First-principles data

1. tetragonal Sc<sub>3</sub>Os<sub>2</sub>Al [P4/mmm]: r2SCAN mean net atomic charge of Sc from Bader analysis 1.50 e, mean net atomic charge of Os from Bader analysis -1.83 e, mean net atomic charge of Al from Bader analysis -0.82 e
2. KBr (100) covered by TiW (100) [bcc (100)]: r2SCAN+rVV10 shortest nearest-neighbour distance across the interface 2.81 Å, interface dipole 2.05 eV